First-principles data

| crystal | space group | functional | cell volume V (hexagonal axes, 12 atoms) [Å³] | volume per atom [Å³] |
|---|---|---|---|---|
| rhombohedral CNNaO | R3m | DFT (r2SCAN) | 165.5 | 13.79 |